- tetragonal ordered W0.625Mo0.375 in #115: DFT-PBEsol unit cell volume 126.5 Å³, number of atoms in the cell 8
- orthorhombic Ba3SnS4 in #25: GAM unit cell volume 262.7 Å³, number of formula units Z 1
- La2ScTaO7 in Cmmm: PET-MAD-S 1.6 (machine-learned potential) unit-cell volume (Z = 2) 311.5 Å³
- cubic Co3GaC in #221: DFT-PBEsol cell volume 50.10 Å³, number of atoms in the cell 5, volume per atom 10.02 Å³
- triclinic C20H14N4O4 in #2: r²SCAN+rVV10 cell volume V 411.2 Å³, number of formula units Z 1
- RuRh in P-3m1: PET-OMAD-S (machine-learned potential) unit-cell volume 53.52 Å³, number of atoms in the cell 4
- tetragonal LiGeBO4 in #82: r²SCAN+rVV10 unit cell volume (14 atoms) 138.0 Å³
- Li2PtSb in F-43m: MACE-MPA-0 (machine-learned potential) unit cell volume (Z = 4) 253.8 Å³
- antiferroelectric KCN: DFT-r2SCAN cell volume V 135.1 Å³, number of formula units Z 2
- orthorhombic Ca4NiO5 in #51: r²SCAN+U conventional cell volume (Z = 4) 508.8 Å³
- LiGe2N3 in Cmc21: DFT-PBE unit-cell volume (24 atoms) 274.6 Å³
- trigonal ordered Sn0.5Ge0.5S2 in #164: rev-vdW-DF2 conventional cell volume 128.3 Å³, number of atoms in the cell 6
- monoclinic Pb2HgSnTeSe3 in #6: DFT-PBEsol cell volume V (Z = 1) 222.0 Å³
- orthorhombic Pd13Hg3 in #38: DFT-r2SCAN cell volume V 506.9 Å³, number of formula units Z 2
- B2 CoAl: HSEsol unit-cell volume (2 atoms) 21.71 Å³
- Ti6WSi in Pm-3: DFT-r2SCAN unit-cell volume (Z = 1) 130.5 Å³
- tetragonal Ni2RuAl3 in #123: DFT-r2SCAN unit cell volume (6 atoms) 73.98 Å³
- Mg2ZnS3 in Cc: PET-OMat-S (machine-learned potential) volume of the unit cell (Z = 4) 531.0 Å³
- rhombohedral RbLi2Sb in #166: mBEEF unit cell volume (hexagonal axes, 12 atoms) 355.5 Å³
- ErNiSi2 in Cmcm: DFT-r2SCAN unit cell volume (16 atoms) 252.3 Å³
- orthorhombic ZrS2 in #29: DFT-r2SCAN unit-cell volume 242.8 Å³, number of atoms in the cell 12, volume per atom 20.23 Å³
- Ti3Pd2 in P4/mmm: DFT-r2SCAN cell volume 158.0 Å³, number of atoms in the cell 10
- Au3NiIn2 in P3m1: DFT-PBEsol unit-cell volume (6 atoms) 107.6 Å³
- monoclinic Na2WO4 in #15: DFT-r2SCAN unit-cell volume 350.3 Å³, number of atoms in the cell 28, volume per atom 12.51 Å³
- tetragonal Sr2CaCu2 in #127: DFT-r2SCAN unit cell volume 300.7 Å³, number of atoms in the cell 10
- tetragonal RbLiTa2O6 in #123: DFT-PBEsol unit cell volume 126.1 Å³, number of formula units Z 1
- rhombohedral ZrTi3Se8 in #166: r²SCAN+D3(BJ) unit cell volume (hexagonal axes) 843.1 Å³, number of formula units Z 3, volume per atom 23.42 Å³
- CrNbVO6 in C2: r²SCAN+rVV10 unit cell volume 183.2 Å³, number of atoms in the cell 18
- tetragonal Ag4CdO5 in #87: DFT-r2SCAN volume of the conventional unit cell (20 atoms) 249.0 Å³
- rhombohedral BaGeO3 in #148: rigid-ion Morse (force field) cell volume (hexagonal axes) 419.6 Å³, number of atoms in the cell 30
- tetragonal CuRh2O4: r²SCAN+U cell volume (28 atoms) 305.8 Å³
- lonsdaleite Ge: DFT-PBEsol cell volume V 91.17 Å³, number of atoms in the cell 4